compound	symmetry	observed	theory	remark	result
Sc₂SiS	R-3m	-	DFT (PBEsol)	-	lowest ω_opt(Γ) (< 0 if imaginary) 194.0 cm⁻¹; linear CTE α_avg (300 K) 10.32 ppm/K; mean Gruneisen parameter ⟨γ⟩ (300 K) 1.374; heat capacity at constant pressure (300 K) 90.84 J/(mol K); entropy at 298.15 K 99.24 J/(mol K)
Ba₂CaAl₂As₄ (barium calcium aluminum arsenide)	C2/m	-	r2SCAN meta-GGA	-	lowest ω_opt(Γ) (< 0 if imaginary) 53.24 cm⁻¹; linear CTE α_avg (300 K) 13.60 ppm/K; mean Gruneisen parameter ⟨γ⟩ (300 K) 1.274; heat capacity at constant pressure (300 K) 214.38 J/(mol K); entropy at 298.15 K 323.01 J/(mol K)
MgCuSi	P4/nmm	-	PET-OMAD-S (machine-learned potential)	-	lowest ω_opt(Γ) (< 0 if imaginary) 131.5 cm⁻¹; linear CTE α_avg (300 K) 15.85 ppm/K; mean Gruneisen parameter ⟨γ⟩ (300 K) 1.558; heat capacity at constant pressure (300 K) 70.08 J/(mol K); entropy at 298.15 K 86.43 J/(mol K)
AuAgSn	F-43m	-	DFT (PBEsol)	-	lowest ω_opt(Γ) (< 0 if imaginary) 112.0 cm⁻¹; linear CTE α_avg (300 K) 11.22 ppm/K; mean Gruneisen parameter ⟨γ⟩ (300 K) 1.621; heat capacity at constant pressure (300 K) 75.21 J/(mol K); entropy at 298.15 K 147.30 J/(mol K)
ordered GaP₀.₂₅As₀.₅Sb₀.₂₅	I-4	-	PET-OMAD-S (machine-learned potential)	-	lowest ω_opt(Γ) (< 0 if imaginary) 74.73 cm⁻¹; linear CTE α_avg (300 K) 6.652 ppm/K; mean Gruneisen parameter ⟨γ⟩ (300 K) 0.756; heat capacity at constant pressure (300 K) 46.50 J/(mol K); entropy at 298.15 K 65.76 J/(mol K)
ordered Mg₀.₅Hg₀.₅S	Cm	-	r2SCAN meta-GGA	-	lowest ω_opt(Γ) (< 0 if imaginary) 58.15 cm⁻¹; linear CTE α_avg (300 K) 13.11 ppm/K; mean Gruneisen parameter ⟨γ⟩ (300 K) 1.077; heat capacity at constant pressure (300 K) 46.22 J/(mol K); entropy at 298.15 K 68.84 J/(mol K)
ordered W₀.₅Mo₀.₅Pt	P4/mmm	-	DFT (PBEsol)	-	lowest ω_opt(Γ) (< 0 if imaginary) 94.56 cm⁻¹; linear CTE α_avg (300 K) 8.541 ppm/K; linear thermal expansion coefficient perpendicular to the c axis at 300 K 10.89 ppm/K; linear expansion coefficient α∥c at 300 K 3.841 ppm/K; mean Gruneisen parameter ⟨γ⟩ (300 K) 2.957; heat capacity at constant pressure (300 K) 50.24 J/(mol K)
ordered AlAs₀.₈Sb₀.₂	I-4m2	-	DFT (PBEsol)	-	lowest ω_opt(Γ) (< 0 if imaginary) 57.41 cm⁻¹; linear CTE α_avg (300 K) 3.240 ppm/K; mean Gruneisen parameter ⟨γ⟩ (300 K) 0.430; heat capacity at constant pressure (300 K) 44.52 J/(mol K); entropy at 298.15 K 59.34 J/(mol K)
NiB	Pnma	NiB (Cmcm): heat capacity 34.63 J/(mol K) (298.15 K), standard entropy 30.1 J/(mol K) (298 K)	r2SCAN meta-GGA	-	lowest ω_opt(Γ) (< 0 if imaginary) 175.3 cm⁻¹; linear CTE α_avg (300 K) 9.411 ppm/K; mean Gruneisen parameter ⟨γ⟩ (300 K) 1.953; heat capacity at constant pressure (300 K) 38.24 J/(mol K); entropy at 298.15 K 35.20 J/(mol K)
LuOF	Pnma	-	PET-OMAD-S (machine-learned potential)	doubtful: it relaxed to a cell whose proportions differ from the given one's by over 8%	lowest ω_opt(Γ) (< 0 if imaginary) 68.31 cm⁻¹; linear CTE α_avg (300 K) 18.97 ppm/K; mean Gruneisen parameter ⟨γ⟩ (300 K) 2.508; heat capacity at constant pressure (300 K) 66.60 J/(mol K); entropy at 298.15 K 70.17 J/(mol K)
intermetallic Na₂Ba	P6₃/mmc	-	DFT (PBEsol)	-	lowest ω_opt(Γ) (< 0 if imaginary) 32.50 cm⁻¹; linear CTE α_avg (300 K) 37.14 ppm/K; mean Gruneisen parameter ⟨γ⟩ (300 K) 1.061; heat capacity at constant pressure (300 K) 78.06 J/(mol K); entropy at 298.15 K 152.28 J/(mol K)
ScBiSe3	P21/m	-	r2SCAN meta-GGA	-	lowest ω_opt(Γ) (< 0 if imaginary) 36.05 cm⁻¹; linear CTE α_avg (300 K) 10.56 ppm/K; mean Gruneisen parameter ⟨γ⟩ (300 K) 0.519; heat capacity at constant pressure (300 K) 120.55 J/(mol K); entropy at 298.15 K 204.65 J/(mol K)
LaGeNO₂	Imma	-	DFT (PBEsol)	-	lowest ω_opt(Γ) (< 0 if imaginary) 78.59 cm⁻¹; linear CTE α_avg (300 K) 10.41 ppm/K; mean Gruneisen parameter ⟨γ⟩ (300 K) 2.014; heat capacity at constant pressure (300 K) 102.25 J/(mol K); entropy at 298.15 K 106.15 J/(mol K)
Zr₂InN (zirconium indium nitride)	R-3m	-	PET-OMAD-S (machine-learned potential)	-	lowest ω_opt(Γ) (< 0 if imaginary) 85.22 cm⁻¹; linear CTE α_avg (300 K) 7.864 ppm/K; mean Gruneisen parameter ⟨γ⟩ (300 K) 1.412; heat capacity at constant pressure (300 K) 87.84 J/(mol K); entropy at 298.15 K 111.24 J/(mol K)
CuCdGaS₃ (copper cadmium gallium sulfide)	Cm	-	PET-OMAD-S (machine-learned potential)	-	lowest ω_opt(Γ) (< 0 if imaginary) 56.33 cm⁻¹; linear CTE α_avg (300 K) 6.712 ppm/K; mean Gruneisen parameter ⟨γ⟩ (300 K) 0.786; heat capacity at constant pressure (300 K) 137.04 J/(mol K); entropy at 298.15 K 196.02 J/(mol K)
ScB3N4	P-43m	-	DFT (PBEsol)	-	lowest ω_opt(Γ) (< 0 if imaginary) 316.8 cm⁻¹; heat capacity at constant pressure (300 K) 109.52 J/(mol K); entropy at 298.15 K 73.816 J/(mol K)